A N dopant on an O site (N<sub>O</sub>) in Ca<sub>2</sub>BiVO<sub>6</sub> (Cmc2<sub>1</sub>) (site 4a at 0 0.05 0.32, in the growth that favours it most) was studied in r2SCAN with HSE06 band edges, where its formation energy with Fermi level at valence band top (charge 0) equals 3.74 eV and its formation energy with Fermi level at valence band top (charge -1) equals 4.60 eV. A sheet of HfSnS4 (C2/c) (1 layer) was studied in HSE06+BSE, where its binding energy of the lowest direct exciton equals 0.788 eV and its energy of the lowest bright exciton equals 1.439 eV.